{"formula": "PbGdCuSe3", "sg": "Cmcm", "case": "155Gd Mössbauer spectrum", "xc": "r2SCAN+rVV10", "Gd isomer shift relative to the SmPd3 source [mm/s]": 0.54, "eQV_zz(Gd) [mm/s]": -1.05, "principal EFG component Vzz at the Gd site [×10²¹ V/m²]": -2.39, "η of the EFG at Gd": 0.85}
{"formula": "GdCo5", "sg": "P6/mmm", "case": "155Gd Mössbauer spectrum", "xc": "r2SCAN", "Gd isomer shift relative to the SmPd3 source [mm/s]": 0.19, "eQV_zz(Gd) [mm/s]": 6.85}